First-principles data

| Crystal | Space group | Case | Functional | Result | observed |
|---|---|---|---|---|---|
| tetragonal ZnAu2MgCa | I-4m2 | - | r²SCAN | energy above hull 26 meV/atom; cohesive energy 3.04 eV/atom; states at Fermi level 0.44 per eV per atom; unenhanced Sommerfeld coefficient 5.25 mJ/(mol K²); density 8.34 g/cm³; formation energy with spin-orbit coupling -0.632 eV/atom | - |
| PdCuAg2 | P4/mmm | - | r²SCAN | energy above hull 70 meV/atom; cohesive energy 3.45 eV/atom; states at Fermi level 0.33 per eV per atom; unenhanced Sommerfeld coefficient 3.08 mJ/(mol K²); density 10.5 g/cm³ | - |
| cubic Laves phase Rh2La | - | - | r²SCAN | electron phonon coupling lambda 0.31; three lowest branches share of lambda 21 %; superconducting temperature 0.00 K; superconducting temperature anisotropic 0.00 K; Sommerfeld coefficient with phonon enhancement 3.9 mJ/(K² mol of formula units); states of both spins at Fermi level 0.42 per eV per atom | Sommerfeld coefficient = 6.39 mJ/(mol K²) |
| orthorhombic Bi2Au6Sr | Immm | - | r²SCAN | energy above hull 105 meV/atom; cohesive energy 3.21 eV/atom; states at Fermi level 0.37 per eV per atom; unenhanced Sommerfeld coefficient 7.83 mJ/(mol K²); density 12.91 g/cm³; formation energy with spin-orbit coupling -0.179 eV/atom | - |
| beta-Ge3N4 | - | - | a learned potential, quasi-harmonic to first order, at constant pressure, on a structure that the potential relaxed and DFT didn't | heat capacity at constant pressure at 300 K by a learned potential 113.4 J/(mol K) | - |
| cubic In2RhCo3Ti2 | Pn-3m | double counting: fixed, bands: r2scan, kelvin: 600 | r2SCAN+DMFT at 600 K with a fixed double counting | magnetic ions' share of the states at the poorer edge of the gap by DMFT, taken as 0 if there is no gap or a wide band sets it 0.00 %; electronic heat capacity coefficient by DMFT 44.8 mJ/(mol K²) | - |
| orthorhombic CoMnB2 | Pmc2_1 | - | PBEsol+DMFT | electronic heat capacity coefficient γ 17.816 mJ/(mol K²) | - |
| Mg5Ga4Sn | P4/mmm | - | r²SCAN | energy above hull 84 meV/atom; cohesive energy 2.43 eV/atom; states at Fermi level 0.34 per eV per atom; unenhanced Sommerfeld coefficient 8.1 mJ/(mol K²); density 4.41 g/cm³; formation energy with spin-orbit coupling -0.108 eV/atom | - |
| orthorhombic Au3Ag3Pt2 | Pmmm | - | r²SCAN | energy above hull 42 meV/atom; cohesive energy 3.81 eV/atom; states at Fermi level 0.30 per eV per atom; unenhanced Sommerfeld coefficient 5.60 mJ/(mol K²); density 16.09 g/cm³; formation energy with spin-orbit coupling -0.022 eV/atom | - |
| RhCo2NiAg2 | P1 | - | PBEsol+DMFT | electronic heat capacity coefficient γ 128.76 mJ/(mol K²) | - |
| cubic MgCa3Sr | Pm-3m | - | r²SCAN | energy above hull 80 meV/atom; cohesive energy 1.91 eV/atom; states at Fermi level 0.99 per eV per atom; unenhanced Sommerfeld coefficient 11.60 mJ/(mol K²); density 1.88 g/cm³ | - |
| cubic CoV | Pm-3m | - | PBEsol+DMFT | electronic heat capacity coefficient γ 28.80 mJ/(mol K²) | - |
| orthorhombic NiCo4 | Immm | - | PBEsol+DMFT | electronic heat capacity coefficient γ 67.45 mJ/(mol K²) | - |
| LaY2Ru | Cmcm | - | r²SCAN | energy above hull 38 meV/atom; cohesive energy 4.87 eV/atom; states at Fermi level 0.96 per eV per atom; unenhanced Sommerfeld coefficient 9.08 mJ/(mol K²); density 6.04 g/cm³ | - |
| tetragonal RhMn2Cr | P4/mmm | - | r²SCAN | energy above hull 47 meV/atom; cohesive energy 4.14 eV/atom; states at Fermi level 0.22 per eV per atom; unenhanced Sommerfeld coefficient 2.04 mJ/(mol K²); density 7.90 g/cm³ | - |
| Ag6IrCl12 | R-3 | - | r2SCAN+rVV10 | energy above hull 5 meV/atom; cohesive energy 2.89 eV/atom; states at Fermi level 0.49 per eV per atom; unenhanced Sommerfeld coefficient 21.7 mJ/(mol K²); density 4.93 g/cm³; formation energy with spin-orbit coupling -0.670 eV/atom | - |